Simulation summary

At the SevenNet-l3i5 (machine-learned potential) level, K6B2AsP3 (P1) shows a volume of the conventional unit cell (12 atoms) of 366.0 Å³. According to r²SCAN+rVV10, Sc4SnTe4 (C2/m) has a unit cell volume (18 atoms) of 500.6 Å³. According to PET-OMat-S+D3(BJ) (machine-learned potential), MgHgZn₂S₄ (I-42m) has a unit cell volume of 345.6 Å³ and a number of atoms in the cell of 16. At the WC level, HfZr₂GeS₈ (C222) shows a unit cell volume (24 atoms) of 562.6 Å³. According to r²SCAN+rVV10, GdTeBr (Pnma) has a unit cell volume of 386.3 Å³, a number of formula units Z of 4 and a volume per atom of 32.19 Å³. According to PBEsol, MgPd₂Zn (P4/mmm) has a unit cell volume of 57.76 Å³ and a number of formula units Z of 1. According to r²SCAN+U, NiRhF₇ (P-1) has a unit cell volume of 221.4 Å³ and a number of formula units Z of 2. According to PBEsol, La₃Co₇Pd₂ (R-3m) has a volume of the conventional unit cell (hexagonal axes) of 560.0 Å³ and a number of formula units Z of 3. According to r2SCAN, NaCuTiO3 (C2/m) has a unit cell volume of 350.9 Å³ and a number of atoms in the cell of 24. At the PBEsol level, NbP (P-6m2) shows a unit cell volume of 31.12 Å³ and a number of atoms in the cell of 2. According to PBEsol, Pd3Zn2Al (Cmmm) has a unit cell volume (Z = 2) of 166.0 Å³. At the r2SCAN level, HgZn2SSe2 (I-4m2) shows a cell volume (12 atoms) of 284.2 Å³.